Ba2MnSe3 in Pnma, calculated at 300 K by r2SCAN+rVV10 → frequency below which heat is carried in 100 nm grains (50%) 47 cm-1, frequency below which heat is carried in 100 nm grains (90%) 100 cm-1
Hg4STe3 in P3m1 by PBEsol → volume 32 Å³/atom